Calculated properties

At the SevenNet-l3i5 (machine-learned potential) level, MgHg3Se4 (space group Pmm2, #25) shows a unit cell volume (8 atoms) of 240.0 Å³ and a volume per atom of 30.01 Å³.

According to GGA-PBE, PbO (space group P4_2/mmc, #131) has a cell volume V (4 atoms) of 86.14 Å³.

According to MACE-MPA-0 (machine-learned potential), Pb2ZrSnO6 (space group Amm2, #38) has a unit-cell volume of 294.9 Å³ and a number of formula units Z of 2.

According to r2SCAN meta-GGA, K2SrZn2Se3S (space group P-1, #2) has a cell volume of 496.8 Å³ and a number of atoms in the cell of 18.

At the PET-OMat-S (machine-learned potential) level, Al6As5P (space group Cm) shows a cell volume V (Z = 2) of 553.7 Å³.

At the GGA-PBEsol level, In3AlP2As2 (space group Cm) shows a unit cell volume (16 atoms) of 403.8 Å³.

According to PET-OMAD-S (machine-learned potential), Sc2InGa3N6 (space group Pm, #6) has a volume of the conventional unit cell (Z = 1) of 126.7 Å³ and a volume per atom of 10.56 Å³.

According to DFT-LDA, ZrSe2 (space group P63mc) has a volume of the conventional unit cell of 146.0 Å³ and a number of formula units Z of 2.